1. amorphous AlN, Zn on Al's site: hybrid DFT (HSE06) (remark: this method missed its lab check in oxides; a learned potential made the glass; only 3 of 6 sites gave a value) standard deviation of the vertical 0 → -1 trap level above the valence band edge, taken over sites 0.30 eV
2. La0.1818Si0.1818O0.6364 glass, point defect H(i): hybrid DFT (HSE06) (remark: this method missed its lab check; a learned potential made the glass) standard deviation of the vertical -1 → 0 trap level above the valence band edge, taken over sites 0.18 eV
3. N0.5714Si0.4286 glass, point defect Ag(i): hybrid DFT (HSE06) (remark: this method missed its lab check in oxides; a learned potential made the glass) standard deviation of the vertical 0 → +1 trap level above the valence band edge, taken over sites 0.65 eV, standard deviation of the vertical 0 → -1 trap level above the valence band edge, taken over sites 0.42 eV
4. Hf0.3333O0.6667 glass, point defect V(O): hybrid DFT (HSE06) (remark: this method missed its lab check; a learned potential made the glass; only 4 of 12 sites gave a value) standard deviation of the vertical 0 → -1 trap level above the valence band edge, taken over sites 0.27 eV
5. amorphous Si4O5N2, C on O's site: hybrid DFT (HSE06) (remark: this method missed its lab check in oxides; a learned potential made the glass; HSE06 spreads holes too much in silica; often inside a band) standard deviation of the vertical +1 → +2 trap level above the valence band edge, taken over sites 0.77 eV, standard deviation of the vertical -1 → -2 trap level above the valence band edge, taken over sites 0.83 eV
6. In0.1429Ga0.1429Zn0.1429O0.5714 glass, point defect Sr(Zn): hybrid DFT (HSE06) (remark: this method missed its lab check; a learned potential made the glass; only 2 of 6 sites gave a value) standard deviation of the vertical +1 → 0 trap level above the valence band edge, taken over sites 0.38 eV
7. amorphous MgAl2O4, interstitial C: hybrid DFT (HSE06) (remark: this method missed its lab check; a learned potential made the glass) standard deviation of the vertical +3 → +2 trap level above the valence band edge, taken over sites 0.42 eV, standard deviation of the vertical +1 → +2 trap level above the valence band edge, taken over sites 0.81 eV, standard deviation of the vertical +1 → 0 trap level above the valence band edge, taken over sites 0.25 eV, standard deviation of the vertical 0 → +1 trap level above the valence band edge, taken over sites 0.49 eV, standard deviation of the vertical -1 → 0 trap level above the valence band edge, taken over sites 0.20 eV, standard deviation of the vertical -2 → -1 trap level above the valence band edge, taken over sites 0.97 eV